First-principles data

Compound; Space group; Case; Theory; Result
Sc2WN4; Imma; -; r2SCAN; "density 6.31 g/cm³; cohesive energy 6.46 eV/atom"
Mg3FeAl9Si5; P-62m; -; r2SCAN; "resistivity rise at 300 K 0.39 % per K; resistivity at 77 K 6.3 μΩ cm; resistivity of 8nm wire along best of three axes at 300 K 79 μΩ cm; current weighted mean free path at 300 K 6.6 nm; Drude lifetime at 300 K 10 fs; electronic thermal conductivity by Wiedemann Franz at 300 K 15 W/(m K)"
InRhTe2; R-3m; on the lattice of AuRhTe2; PBEsol; calculated band gap 0.00 eV
intermetallic NbMo₂; Cmcm, no. 63; at 6 GPa; LDA; density of states within about 0.2 eV of the Fermi level 0.521 states/eV per atom
CaCe3Se2S2; Cmmm; 1 + 1 superlattice; PET-OMat-S (machine-learned potential); volume 24.9 Å³ per atom
hexagonal YCuO₂(10-10)/orthorhombic Ca₃AsN(110) interface; -; -; r2SCAN+rVV10; "work of separation 1.12 J/m²; shortest distance across 1.83 Å; interface dipole 0.89 eV"
Ag₂Sr₂TeSF₂; P4mm, no. 99; -; r2SCAN; "strongest infrared line 220 cm-1; strongest infrared line's intensity 539 km/mol; total infrared intensity 2174 km/mol; highest polar longitudinal frequency 359 cm-1"
Sr₄GeS₅; I4, no. 79; -; r2SCAN; lowest optical phonon at the zone centre (negative if imaginary) -48.47 cm⁻¹
FeCo3N; Pm-3m; -; HSE06; calculated band gap 0.00 eV
CeNa₂SbTe₄; P2/m, no. 10; -; r2SCAN+rVV10; "electron density of states mass 0.28 m_e; effective density of conduction states at 300 K 3.6e+18 per cm³; distance to the next conduction band of its spin 0.49 eV; distance to the conduction bottom of the other spin 0.03 eV; hole density of states mass 17 m_e; effective density of valence states at 300 K 1.7e+21 per cm³"
silver aluminum sulfide (AgAl₅S₈); F-43m, no. 216; -; r2SCAN; "mean on site force constant (Ag) 99 N/m; mean on site force constant (Al) 145 N/m; mean on site force constant (S) 159 N/m"
LaOSe; Cmce; -; r2SCAN shifted to the HSE06 gap; "calculated onset above band gap 0.92 eV; onset of direct absorption at 10 per μm 2.87 eV; direct absorption at 589 nm 0.00 per μm; efficiency of an ideal solar cell 0.5 μm thick by direct absorption 8.6 %"